Simulation summary

crystal & space group & case & expt. & method & calculated electronic band gap [eV] \\
\hline
vanadium aluminium carbide MAX phase & #194 & (10$\bar{1}$0) plane strained biaxially by -1% & unstrained V2AlC (MAX phase, P63/mmc): band gap 0 eV (a metal, no gap) & HSE06 & 0.0 \\
delafossite LaCuO$_2$ & - & - & - & HSE06 & 3.9 \\
chalcopyrite copper gallium ditelluride & - & uniaxial ε_[110] = +3%, ε$_⊥$ = 0 & unstrained CuGaTe2 (chalcopyrite, I-42d): band gap 1.23 eV & PBEsol & 0.2 \\
Cs$_2$Cu(CO$_3$)$_2$ & #12 & - & - & r2SCAN & 1.6 \\
CePdGa3 & Cmcm & - & - & r2SCAN & 0.0 \\
LaNi$_3$Si$_2$ & #194 & - & - & r2SCAN & 0.0 \\
TiTa$_2$B$_4$ & #71 & - & - & r2SCAN & 0.0 \\
AuInZrS3 & Cmcm & - & - & r2SCAN & 0.3 \\
TiMoSe$_4$ & #35 & - & - & SCAN+rVV10 & 0.0 \\
La$_4$PS$_7$ & #115 & - & - & HSE06 & 0.0 \\
Ti$_3$NbGe$_2$ & #25 & - & - & r2SCAN & 0.0 \\
B4N3P & Cm & -1% biaxial strain in the (001) plane & - & r2SCAN & 0.9 \\